Computed values

Zr5FeAu2 (Pbam) was studied in DFT-r2SCAN, where its formation energy relative to the convex hull equals 77 meV atom⁻¹, its atomization energy per atom equals 5.30 eV per atom, its D(EF) equals 0.81 per eV per atom, its band value of the electronic specific heat coefficient equals 15.28 mJ/(mol K²), its crystal density equals 9.21 g/cm3 and its DFT+SOC formation energy equals -0.344 eV per atom.

La₆Sb₂Te₃Se (C2/m, no. 12) was studied in r2SCAN+rVV10, where its formation energy relative to the convex hull equals 12 meV atom⁻¹, its atomization energy per atom equals 5.26 eV per atom, its D(EF) equals 0.46 per eV per atom, its band value of the electronic specific heat coefficient equals 12.8 mJ/(mol K²), its crystal density equals 6.42 g/cm3 and its DFT+SOC formation energy equals -1.824 eV per atom.

CaPd₆In₅ (Cmmm, no. 65) was studied in DFT-r2SCAN, where its formation energy relative to the convex hull equals 21 meV atom⁻¹, its atomization energy per atom equals 3.85 eV per atom, its D(EF) equals 0.32 per eV per atom, its band value of the electronic specific heat coefficient equals 9.0 mJ/(mol K²) and its crystal density equals 9.65 g/cm3.

Within DFT-r2SCAN, Sc4ZnGa (P21/m) is found to have a formation energy relative to the convex hull of 6 meV atom⁻¹, an atomization energy per atom of 3.82 eV per atom, a D(EF) of 0.78 per eV per atom, a band value of the electronic specific heat coefficient of 11.04 mJ/(mol K²) and a crystal density of 4.26 g/cm3.

Within r2SCAN+rVV10, NbSe2 (R-3m) is found to have a formation energy relative to the convex hull of 55 meV atom⁻¹, an atomization energy per atom of 5.01 eV per atom, a D(EF) of 0.64 per eV per atom, a band value of the electronic specific heat coefficient of 4.50 mJ/(mol K²) and a crystal density of 6.16 g/cm3. Measurements on NbSe2 (P63/mmc) find a Sommerfeld coefficient of 20.49 mJ/(mol K²) and a density of 6.25 g/cm³.

BaPd₄In₄ (I4/m, no. 87) was studied in DFT-r2SCAN, where its formation energy relative to the convex hull equals 101 meV atom⁻¹, its atomization energy per atom equals 3.66 eV per atom, its D(EF) equals 0.40 per eV per atom, its band value of the electronic specific heat coefficient equals 8.46 mJ/(mol K²) and its crystal density equals 7.84 g/cm3.

Rb₂TlCeSe₄ (P2/m, no. 10) was studied in r2SCAN+rVV10, where its formation energy relative to the convex hull equals 74 meV atom⁻¹, its atomization energy per atom equals 3.74 eV per atom, its D(EF) equals 0.81 per eV per atom, its band value of the electronic specific heat coefficient equals 15.28 mJ/(mol K²), its crystal density equals 5.46 g/cm3 and its DFT+SOC formation energy equals -1.334 eV per atom.

Within DFT-r2SCAN, MgHf₄GaC₂ (P6̄m2, no. 187) is found to have a formation energy relative to the convex hull of 70 meV atom⁻¹, an atomization energy per atom of 6.34 eV per atom, a D(EF) of 0.39 per eV per atom, a band value of the electronic specific heat coefficient of 7.36 mJ/(mol K²), a crystal density of 10.03 g/cm3 and a DFT+SOC formation energy of -0.691 eV per atom.

Within DFT-r2SCAN, YNiGa₄ (Cmcm, no. 63) is found to have a formation energy relative to the convex hull of 8 meV atom⁻¹, an atomization energy per atom of 3.92 eV per atom, a D(EF) of 0.30 per eV per atom, a band value of the electronic specific heat coefficient of 4.20 mJ/(mol K²) and a crystal density of 7.02 g/cm3.

ErIrGa (Pnma, no. 62) was studied in DFT-r2SCAN (remark: 4f levels left out), where its formation energy relative to the convex hull equals 0.0 meV atom⁻¹, its D(EF) equals 0.50 per eV per atom, its band value of the electronic specific heat coefficient equals 3.51 mJ/(mol K²), its crystal density equals 12.87 g/cm3 and its DFT+SOC formation energy equals -0.997 eV per atom.

Within DFT-r2SCAN, Ta3Sn (Pm-3n) is found to have a formation energy relative to the convex hull of 0.0 meV atom⁻¹, an atomization energy per atom of 6.87 eV per atom, a D(EF) of 1.21 per eV per atom, a band value of the electronic specific heat coefficient of 11.40 mJ/(mol K²), a crystal density of 14.82 g/cm3 and a DFT+SOC formation energy of -0.092 eV per atom.

YbPtAs (P6₃/mmc, no. 194) was studied in DFT-r2SCAN, where its formation energy relative to the convex hull equals 0.0 meV atom⁻¹, its atomization energy per atom equals 4.75 eV per atom, its D(EF) equals 1.39 per eV per atom, its band value of the electronic specific heat coefficient equals 9.81 mJ/(mol K²), its crystal density equals 11.98 g/cm3 and its DFT+SOC formation energy equals -1.219 eV per atom.